At the r2SCAN+U level, AgMn(PO4)2 (space group C2/m) shows a calculated Eg^dir of 0.45 eV. According to HSE, Na2UTiO6 (space group R3) has a calculated Eg^dir of 4.09 eV, a calculated electronic band gap Eg with SOC included of 3.62 eV and a calculated minimum vertical band gap in the presence of SOC of 3.66 eV. According to HSE, Cs2PaBr5Cl (space group I4mm) has a calculated Eg^dir of 3.31 eV. At the HSE level, TlFeBr2F (space group P4/mmm) shows a calculated Eg^dir of 2.29 eV and a calculated electronic band gap Eg with SOC included of 1.96 eV. According to HSE, BiScS3 (space group R3c) has a calculated Eg^dir of 2.46 eV and a calculated electronic band gap Eg with SOC included of 1.63 eV. At the HSE level, Tl2WF6 (space group P2_1/c) shows a calculated Eg^dir of 2.26 eV. Measurements on In2Si2O7 (C2/m) find a density of 5112 kg/m³. At the HSE level, In2Si2O7 (space group C2/m) shows a calculated Eg^dir of 4.82 eV, a mass per unit volume of 5.01 g/cm³ and a decomposition energy (negative if stable) of -12 meV atom⁻¹. In experiments on MoSe2 (P63/mmc), the smallest direct gap is 1.42 eV (bulk). According to GGA-PBE, 2H-MoSe2 (space group P6_3/mmc) has a calculated Eg^dir of 1.43 eV. According to HSE, Rb3AmO4 (space group P2/c) has a calculated Eg^dir of 2.21 eV. At the r2SCAN+rVV10 level, Hg5In2Se8 (space group I-4m2) shows a calculated Eg^dir of 0.40 eV and a calculated electronic band gap Eg with SOC included of 0.29 eV. At the HSE level, SrCa3O4 (space group R-3m) shows a calculated Eg^dir of 5.37 eV and a calculated electronic band gap Eg with SOC included of 5.02 eV. According to HSE, PbCuScSe2S (space group Cmcm) has a calculated Eg^dir of 2.19 eV, a calculated electronic band gap Eg with SOC included of 1.64 eV and a calculated minimum vertical band gap in the presence of SOC of 2.05 eV. At the HSE level, Na2TlLaF8 (space group Pmmm) shows a calculated Eg^dir of 5.10 eV, a calculated electronic band gap Eg with SOC included of 5.01 eV and a calculated minimum vertical band gap in the presence of SOC of 5.07 eV. As measured, B4C (R-3m) has a band gap of 2.0 eV (icosahedral). At the G0W0 from r2SCAN level, rhombohedral B4C (at the r2SCAN geometry) shows a calculated Eg^dir of 2.70 eV. According to HSE, Sr3TeO6 (space group I4_1/a) has a calculated Eg^dir of 5.16 eV, a mass per unit volume of 5.59 g/cm³ and a decomposition energy (negative if stable) of 5 meV atom⁻¹. According to HSE, Sn3S4 (space group C2/m) has a calculated Eg^dir of 0.74 eV, a calculated electronic band gap Eg with SOC included of 0.74 eV and a calculated minimum vertical band gap in the presence of SOC of 0.74 eV. According to HSE, C17H19N (space group P-1) has a calculated Eg^dir of 4.92 eV and a calculated electronic band gap Eg with SOC included of 4.73 eV. At the GW (G0W0 from r2SCAN) level, HgCdTe2 (space group Cm) shows a calculated Eg^dir of 0.68 eV, a quasiparticle weight at the valence band maximum of 0.72, a QP renormalization factor Z_CBM of 0.75, a calculated electronic band gap Eg with SOC included of 0.43 eV and a calculated minimum vertical band gap in the presence of SOC of 0.43 eV. According to HSE, C7H6Cu2I2N2 (space group P21/c) has a calculated Eg^dir of 3.61 eV, a calculated electronic band gap Eg with SOC included of 3.51 eV and a calculated minimum vertical band gap in the presence of SOC of 3.51 eV. According to HSE, Rb2KHgF6 (space group P-1) has a calculated Eg^dir of 1.68 eV and a calculated electronic band gap Eg with SOC included of 1.65 eV. At the HSE level, Sr16Mn8O29 (space group P1) shows a calculated Eg^dir of 2.69 eV. Measurements on Ca2Pb (Pnma) find a band gap of 0.46 eV (PbCl2 type). According to HSE, Ca2Pb (space group Pnma) has a calculated Eg^dir of 0.43 eV, a mass per unit volume of 4.81 g/cm³ and a decomposition energy (negative if stable) of -82 meV atom⁻¹. In the lab, As2S3 (phase not stated) shows a smallest direct gap of 2.9 eV (single crystal, optical absorption and reflectivity). At the HSE level, As2S3 (space group P6_3cm) shows a calculated Eg^dir of 2.82 eV. At the HSE level, CsNaTiO3 (space group Cmcm) shows a calculated Eg^dir of 5.22 eV and a calculated electronic band gap Eg with SOC included of 5.16 eV. At the HSE level, K3Tl3HgBr8 (space group R-3m) shows a calculated Eg^dir of 3.25 eV, a calculated electronic band gap Eg with SOC included of 2.96 eV and a calculated minimum vertical band gap in the presence of SOC of 3.22 eV. At the HSE level, HfVO4 (space group P2/c) shows a calculated Eg^dir of 2.94 eV and a calculated electronic band gap Eg with SOC included of 2.79 eV. At the HSE level, Na3NiO3 (space group P-1) shows a calculated Eg^dir of 3.20 eV. At the HSE level, YbClF (space group P4/nmm) shows a calculated Eg^dir of 3.25 eV, a calculated electronic band gap Eg with SOC included of 2.61 eV and a calculated minimum vertical band gap in the presence of SOC of 2.61 eV. At the HSE level, K2CeYS4 (space group P2/m) shows a calculated Eg^dir of 2.85 eV. Experiment gives SrO (Fm-3m) a smallest direct gap of 5.79 eV (NaCl type, single crystal, 2 K, direct gap at X point) and a band gap of 5.8 eV. According to GW (G0W0 from r2SCAN), rock-salt SrO (space group Fm-3m) has a calculated Eg^dir of 5.74 eV, a quasiparticle weight at the valence band maximum of 0.76, a QP renormalization factor Z_CBM of 0.85, a calculated electronic band gap Eg with SOC included of 5.60 eV and a calculated minimum vertical band gap in the presence of SOC of 5.70 eV. At the HSE level, RbCaIBr2 (space group P4mm) shows a calculated Eg^dir of 5.28 eV, a calculated electronic band gap Eg with SOC included of 4.85 eV and a calculated minimum vertical band gap in the presence of SOC of 5.01 eV. At the HSE level, NaGe2N3 (space group Cmc2_1) shows a calculated Eg^dir of 4.17 eV, a calculated electronic band gap Eg with SOC included of 4.04 eV, a mass per unit volume of 4.79 g/cm³ and a decomposition energy (negative if stable) of -143 meV atom⁻¹.